First-principles data

- Ti2CH in R-3m: r2SCAN meta-GGA unit cell volume (hexagonal axes) 119.2 Å³, number of atoms in the cell 12
- N2S5O4Cl4 in C2: r²SCAN+D4 unit cell volume (Z = 2) 631.2 Å³, volume per atom 21.04 Å³
- Mn3CuIn4 intermetallic in I4/mmm: SevenNet-0 (machine-learned potential) (remark: not the ground state) unit cell volume 285.3 Å³, number of atoms in the cell 16
- ZnSnSb2 (zinc tin antimonide) in P-4m2: PET-OMat-S (machine-learned potential) unit cell volume (Z = 1) 131.1 Å³
- ScCu5Ga2 intermetallic in P4/mmm: r2SCAN meta-GGA unit cell volume (8 atoms) 107.5 Å³
- half-Heusler ScAuSn in F-43m: DFT (PBE) unit cell volume 276.4 Å³, number of formula units Z 4
- NiCoFe2Se8 (nickel cobalt iron selenide) in P-1: r²SCAN+rVV10 unit cell volume 199.2 Å³, number of formula units Z 1
- EuZn2 in Imma: HSE06 hybrid DFT unit cell volume (12 atoms) 281.4 Å³, volume per atom 23.45 Å³
- Ti4Bi2Sb5As in Amm2: DFT-LDA unit cell volume 496.9 Å³, number of atoms in the cell 24
- Zn6S4SeTe in P3m1: PET-OMat-S (machine-learned potential) unit cell volume (Z = 1) 266.5 Å³
- In4TeSeS2 in P3m1: optB86b-vdW unit cell volume 235.9 Å³, number of formula units Z 1
- BaSrZr2O6 (barium strontium zirconium oxide) in Fm-3m: DFT (PBEsol) unit cell volume 577.1 Å³, number of formula units Z 4
- Ag2ZnGeTe4 in I-4: PET-OMat-S (machine-learned potential) unit cell volume (Z = 2) 504.1 Å³
- NiAl intermetallic in Pmmn: PET-OMat-S (machine-learned potential) unit cell volume (4 atoms) 50.07 Å³
- CsCl-type TiRu: DFT (PBE) unit cell volume 29.20 Å³, number of formula units Z 1, volume per atom 14.60 Å³
- C22H14N2 in P2_1/c: PBEsol+D3 unit cell volume (76 atoms) 654.3 Å³, volume per atom 8.609 Å³
- RbLi2SeCl in I4mm: DFT-LDA unit cell volume 220.1 Å³, number of atoms in the cell 10
- LaY2Ga6 intermetallic in P6/mmm: r2SCAN meta-GGA unit cell volume (9 atoms) 197.0 Å³
- VW2 intermetallic in I4/mmm: r²SCAN+rVV10+SOC unit cell volume (6 atoms) 88.90 Å³
- MnS3 in C2/m: DFT (PBE) unit cell volume 276.6 Å³, number of formula units Z 4, volume per atom 17.29 Å³
- Zn2Al2O5 (zinc aluminum oxide) in R3m: r2SCAN meta-GGA unit cell volume (hexagonal axes) 274.3 Å³, number of formula units Z 3, volume per atom 10.16 Å³
- Rb2SeCl6 in Fm-3m: DFT (PBEsol) unit cell volume 988.9 Å³, number of atoms in the cell 36
- HfZrO4 (hafnium zirconium oxide) in Cmmm: DFT-LDA unit cell volume (12 atoms) 147.5 Å³
- NpCuPO in P4/nmm: r2SCAN meta-GGA unit cell volume 118.7 Å³, number of formula units Z 2
- Sr2ZrRuO6 (strontium zirconium ruthenium oxide) in P4/mmm: AM05 (remark: not the ground state) unit cell volume 130.6 Å³, number of atoms in the cell 10
- ZrCl4 (zirconium chloride) in P2/c: r²SCANh unit cell volume (10 atoms) 295.8 Å³, volume per atom 29.58 Å³
- MgBeO2 in Cmc21: HSE06 hybrid DFT unit cell volume 135.5 Å³, number of atoms in the cell 16
- CrB-type HfAl: r2SCAN meta-GGA unit cell volume (8 atoms) 149.6 Å³, volume per atom 18.70 Å³
- CdAl2S4 (cadmium aluminum sulfide) in I-4: DFT-LDA unit cell volume (14 atoms) 299.6 Å³
- BeCN2 in I-4m2: DFT (PBEsol) unit cell volume (8 atoms) 75.31 Å³
- HgCoF6 (mercury cobalt fluoride) in Fm-3m: r2SCAN meta-GGA unit cell volume (32 atoms) 556.5 Å³
- CaAu2SiS4 in I222: DFT (PBEsol) unit cell volume (16 atoms) 354.6 Å³